With GGA-PBEsol, we obtain for Al2CH2 (I-4m2) a unit cell volume (10 atoms) of 126.7 Å³ and a volume per atom of 12.67 Å³.